CaS2 (Cmcm)
functional: TM
volume of the conventional unit cell: 288.0 Å³
number of formula units Z: 4

Zn3SSeTe (P3m1)
functional: Stillinger-Weber (force field)
volume of the unit cell (Z = 1): 143.4 Å³

LaSiH (#63)
functional: DFT-r2SCAN
cell volume: 217.9 Å³
number of formula units Z: 4

Rb<sub>2</sub>V<sub>8</sub>O<sub>17</sub> (#12)
functional: PBE+U
cell volume (Z = 2): 739.3 Å³